Simulation summary

Within LDA, AlGaIn2As4/AlGa3As2Sb2 (cation first, ε = +0.25% in AlGa3As2Sb2) (remark: positive if it keeps its carrier in the second material) is found to have a VB offset of 0.322 eV and a conduction-band offset ΔEc of -0.187 eV.